Calculated properties

Formula  Symmetry  Functional  E above hull [meV/atom]  Cohesive energy per atom [eV/atom]  Density of states at the Fermi level [per eV per atom]  Unenhanced Sommerfeld coefficient γ [mJ/(mol K²)]  Mass density [g cm⁻³]  Formation energy with SOC [eV/atom]
Gd7Pt3  P63mc, No. 186  DFT (r2SCAN)  0.0  5.37  0.61  14.4  10.16  -0.842
PtTl2  I4/mcm  DFT (r2SCAN)  25  3.39  0.36  2.58  14.8  -0.073